Computed values

| Crystal | Space group | Functional | Result | observed |
|---|---|---|---|---|
| ScZr3Sn | P-1 | r²SCAN | convex hull distance ΔE_hull 104 meV atom⁻¹; cohesive energy 5.14 eV per atom; N(E_F) 0.74 per eV per atom; bare electronic specific heat coefficient γ 8.65 mJ/(mol K²); crystal density 6.34 g cm⁻³; formation energy per atom including spin-orbit coupling -0.273 eV per atom | - |
| gamma titanium monoaluminide (TiAl) | - | r²SCAN | softest optical mode frequency at q = 0 (negative if unstable) 278.3 cm^-1; mean coefficient of linear thermal expansion at T = 300 K 8.615 ppm/°C; Gruneisen gamma at 300 K 1.343; isobaric heat capacity at 300 K 45.74 J/(mol K); entropy at 298.15 K 47.12 J/(mol K) | TiAl (δ): standard entropy = 52.3 J/(mol K) (298 K); TiAl (γ, P4/mmm): linear thermal expansion coefficient = 11 10⁻⁶/K (polycrystal, 300 K) |
| Ba2InZrSe5 | Cmc2_1 | r2SCAN+rVV10 | convex hull distance ΔE_hull 77 meV atom⁻¹; cohesive energy 4.65 eV per atom; N(E_F) 0.21 per eV per atom; bare electronic specific heat coefficient γ 4.50 mJ/(mol K²); crystal density 5.62 g cm⁻³ | - |
| Ru2PtAg | Pmmm | PBEsol+DMFT | electronic specific heat coefficient C_el/T 13.872 mJ/(mol K²) | - |